Within DFT (r2SCAN), Sc3Rh3Ge2As (P-62m, hexagonal) is found to have a mean atoms-in-molecules (AIM) charge on Sc of 1.60 e, a mean atoms-in-molecules (AIM) charge on Rh of -0.78 e, a mean atoms-in-molecules (AIM) charge on Ge of -1.00 e and a mean atoms-in-molecules (AIM) charge on As of -0.46 e. La2PdPt2 (Immm) was studied in DFT (r2SCAN), where its mean atoms-in-molecules (AIM) charge on La equals 1.55 e, its mean atoms-in-molecules (AIM) charge on Pd equals -0.62 e and its mean atoms-in-molecules (AIM) charge on Pt equals -1.24 e. Within DFT (r2SCAN), intermetallic Y2MgAl3 (P63/mmc, hexagonal) is found to have a mean atoms-in-molecules (AIM) charge on Y of 1.36 e, a mean atoms-in-molecules (AIM) charge on Mg of 1.41 e and a mean atoms-in-molecules (AIM) charge on Al of -1.37 e. Within r²SCAN+rVV10, AuGaBr5 (C2/c) is found to have a mean atoms-in-molecules (AIM) charge on Au of 0.46 e, a mean atoms-in-molecules (AIM) charge on Ga of 1.39 e and a mean atoms-in-molecules (AIM) charge on Br of -0.37 e.